DFT results

## tetragonal AgO
DFT (r2SCAN) results
cell volume V: 430.2 Å³
number of formula units Z: 16
volume per atom: 13.44 Å³